Computed values

crystal	symmetry	case	method	remark	result
BaMg5As4	P-3m1	interstitial As, in the growth that favours it most	r2SCAN with HSE06 band edges	further charges may be stable	formation energy E_f of the defect with charge +1 for a Fermi level at the top of the valence band 0.96 eV; formation energy E_f of the defect with charge 0 for a Fermi level at the top of the valence band 1.77 eV; formation energy E_f of the defect with charge -1 for a Fermi level at the top of the valence band 2.40 eV
CuAu-ordered GaAlN2	-	antisite Ga on the Al sublattice (GaAl), at the chemical potential limit most favorable to the defect	r2SCAN with HSE06 band edges	-	formation energy E_f of the defect with charge 0 for a Fermi level at the top of the valence band 0.05 eV
Ca5SeS4	C2/m, #12	N substitutional on S (NS), Wyckoff position 4i (0.2, 0, 0.3), at the chemical potential limit that most favours the defect	r2SCAN with HSE06 band edges	-	formation energy E_f of the defect with charge +2 for a Fermi level at the top of the valence band 0.79 eV; formation energy E_f of the defect with charge +1 for a Fermi level at the top of the valence band 1.49 eV; formation energy E_f of the defect with charge 0 for a Fermi level at the top of the valence band 1.79 eV; formation energy E_f of the defect with charge -1 for a Fermi level at the top of the valence band 2.96 eV
CdIn2GeAs4	I-42m, #121	Cd vacancy (VCd), at the chemical potential limit most favorable to the defect	r2SCAN+rVV10 with HSE06 band edges	further charges may be stable	formation energy E_f of the defect with charge +2 for a Fermi level at the top of the valence band 2.35 eV; formation energy E_f of the defect with charge 0 for a Fermi level at the top of the valence band 2.32 eV; formation energy E_f of the defect with charge -1 for a Fermi level at the top of the valence band 2.34 eV; formation energy E_f of the defect with charge -2 for a Fermi level at the top of the valence band 2.43 eV
BaZn3Sn4O12	Im-3, #204	Li substitutional on Zn (LiZn), at the chemical potential limit most favorable to the defect	r2SCAN with HSE06 band edges	-	formation energy E_f of the defect with charge +1 for a Fermi level at the top of the valence band 1.26 eV; formation energy E_f of the defect with charge -1 for a Fermi level at the top of the valence band 2.66 eV
CoAsS	Pmn21	F on S's site, in the growth that favours it most	r2SCAN with HSE06 band edges	further charges may be stable	formation energy E_f of the defect with charge +1 for a Fermi level at the top of the valence band 1.64 eV; formation energy E_f of the defect with charge 0 for a Fermi level at the top of the valence band 2.43 eV
PbFCl-type strontium chlorofluoride	-	Y substitutional on Sr (YSr), at the chemical potential limit most favorable to the defect	r2SCAN with HSE06 band edges	further charges may be stable	formation energy E_f of the defect with charge +1 for a Fermi level at the top of the valence band -5.16 eV
Ag2VO2(AsO4)	P-1, #2	Ag vacancy (Vac_Ag), Wyckoff position 2i (0.11, 0.39, 0.21), at the chemical potential limit that most favours the defect	r2SCAN with HSE06 band edges	further charges may be stable	formation energy E_f of the defect with charge 0 for a Fermi level at the top of the valence band 1.19 eV; formation energy E_f of the defect with charge -1 for a Fermi level at the top of the valence band 2.04 eV
anticotunnite lithium oxide	-	Li vacancy (VLi), 4c site (0.01, 0.25, 0.16), most favorable growth conditions for this defect	r2SCAN with HSE06 band edges	further charges may be stable	formation energy E_f of the defect with charge 0 for a Fermi level at the top of the valence band 0.78 eV; formation energy E_f of the defect with charge -1 for a Fermi level at the top of the valence band 2.10 eV
CaBi2O4	C2/c, #15	Cl substitutional on O (ClO), Wyckoff site 8f, x = 0.1, y = 0.06, z = 0.28, optimal growth conditions for forming this defect	r2SCAN with HSE06 band edges	-	formation energy E_f of the defect with charge +1 for a Fermi level at the top of the valence band -0.99 eV; formation energy E_f of the defect with charge 0 for a Fermi level at the top of the valence band 2.21 eV; formation energy E_f of the defect with charge -1 for a Fermi level at the top of the valence band 5.07 eV
La2ScAlO6	P2_1/c, #14	N substitutional on O (NO), 4e site, x = 0.33, y = 0.23, z = 0.04, in the growth limit that most favours the defect	r2SCAN with HSE06 band edges	further charges may be stable	formation energy E_f of the defect with charge +3 for a Fermi level at the top of the valence band -2.04 eV; formation energy E_f of the defect with charge 0 for a Fermi level at the top of the valence band 2.04 eV; formation energy E_f of the defect with charge -1 for a Fermi level at the top of the valence band 4.14 eV
schafarzikite-type zinc antimonite	-	Zn vacancy (VZn), at the chemical potential limit most favorable to the defect	r2SCAN with HSE06 band edges	-	formation energy E_f of the defect with charge -1 for a Fermi level at the top of the valence band 4.96 eV; formation energy E_f of the defect with charge -2 for a Fermi level at the top of the valence band 6.13 eV
BaMgBiF	P4/nmm	Bi on F's site, in the growth that favours it most	r2SCAN+rVV10 with HSE06 band edges	-	formation energy E_f of the defect with charge +1 for a Fermi level at the top of the valence band 3.47 eV; formation energy E_f of the defect with charge 0 for a Fermi level at the top of the valence band 4.05 eV; formation energy E_f of the defect with charge -1 for a Fermi level at the top of the valence band 5.20 eV; formation energy E_f of the defect with charge -2 for a Fermi level at the top of the valence band 6.81 eV
bismuth scandate	R3c, #161	F substitutional on O (FO), at the chemical potential limit most favorable to the defect	r2SCAN with HSE06 band edges	-	formation energy E_f of the defect with charge +1 for a Fermi level at the top of the valence band -2.05 eV; formation energy E_f of the defect with charge 0 for a Fermi level at the top of the valence band 1.39 eV; formation energy E_f of the defect with charge -1 for a Fermi level at the top of the valence band 4.98 eV
LiAlSi2O6	C2/c, #15	Mg substitutional on Li (MgLi), at the chemical potential limit most favorable to the defect	r2SCAN with HSE06 band edges	-	formation energy E_f of the defect with charge +1 for a Fermi level at the top of the valence band -4.14 eV; formation energy E_f of the defect with charge -1 for a Fermi level at the top of the valence band 9.04 eV
PtS2	R-3m	Cl on S's site, in the growth that favours it most	r2SCAN+rVV10 with HSE06 band edges	-	formation energy E_f of the defect with charge +1 for a Fermi level at the top of the valence band 0.28 eV; formation energy E_f of the defect with charge 0 for a Fermi level at the top of the valence band 1.41 eV; formation energy E_f of the defect with charge -1 for a Fermi level at the top of the valence band 3.05 eV; formation energy E_f of the defect with charge -2 for a Fermi level at the top of the valence band 5.07 eV; formation energy E_f of the defect with charge -3 for a Fermi level at the top of the valence band 7.42 eV
bismuth indate	Pna2_1, #33	F substitutional on O (FO), 4a site at x = 0.17, y = 0.16, z = 0.23, growth conditions giving the lowest defect formation energy	r2SCAN with HSE06 band edges	-	formation energy E_f of the defect with charge +1 for a Fermi level at the top of the valence band -1.76 eV; formation energy E_f of the defect with charge 0 for a Fermi level at the top of the valence band 1.51 eV; formation energy E_f of the defect with charge -1 for a Fermi level at the top of the valence band 4.84 eV
Mg3ZnO4	Cmmm, #65	Li substitutional on Zn (LiZn), at the chemical potential limit most favorable to the defect	r2SCAN with HSE06 band edges	further charges may be stable	formation energy E_f of the defect with charge +1 for a Fermi level at the top of the valence band 1.85 eV; formation energy E_f of the defect with charge 0 for a Fermi level at the top of the valence band 0.95 eV; formation energy E_f of the defect with charge -1 for a Fermi level at the top of the valence band 2.02 eV
YAgSe2	P2_12_12_1, #19	N substitutional on Se (NSe), 4a site at x = 0.23, y = 0.99, z = 0.53, growth conditions giving the lowest defect formation energy	r2SCAN with HSE06 band edges	-	formation energy E_f of the defect with charge 0 for a Fermi level at the top of the valence band 3.04 eV; formation energy E_f of the defect with charge -1 for a Fermi level at the top of the valence band 3.07 eV
MgBe2Te3	Cc, #9	I substitutional on Te (ITe), 4a site at x = 0.36, y = 0.4, z = 0.1, growth conditions giving the lowest defect formation energy	r2SCAN+rVV10 with HSE06 band edges	-	formation energy E_f of the defect with charge +1 for a Fermi level at the top of the valence band -0.28 eV; formation energy E_f of the defect with charge 0 for a Fermi level at the top of the valence band 2.06 eV; formation energy E_f of the defect with charge -1 for a Fermi level at the top of the valence band 4.51 eV
bismuth triiodide	P-31m, #162	Mg substitutional on Bi (MgBi), chemical potential limit: equilibrium with host decomposition phases	r2SCAN+rVV10 with HSE06 band edges	further charges may be stable	formation energy E_f of the defect with charge +1 for a Fermi level at the top of the valence band 1.45 eV; formation energy E_f of the defect with charge 0 for a Fermi level at the top of the valence band 1.19 eV; formation energy E_f of the defect with charge -1 for a Fermi level at the top of the valence band 2.01 eV
Zn4Se3S	R3m	interstitial Se, in the growth that favours it most	r2SCAN with HSE06 band edges	-	formation energy E_f of the defect with charge -1 for a Fermi level at the top of the valence band 5.03 eV
Ba2CaPd3O6	Fmmm, #69	O self-interstitial (O_i), at the chemical potential limit most favorable to the defect	r2SCAN with HSE06 band edges	-	formation energy E_f of the defect with charge -1 for a Fermi level at the top of the valence band 2.81 eV; formation energy E_f of the defect with charge -2 for a Fermi level at the top of the valence band 4.61 eV
CaF2	Fm-3m	Ca vacancy, in the growth that favours it most	r2SCAN with HSE06 band edges	-	formation energy E_f of the defect with charge +1 for a Fermi level at the top of the valence band 3.56 eV; formation energy E_f of the defect with charge 0 for a Fermi level at the top of the valence band 4.74 eV; formation energy E_f of the defect with charge -1 for a Fermi level at the top of the valence band 6.28 eV; formation energy E_f of the defect with charge -2 for a Fermi level at the top of the valence band 8.21 eV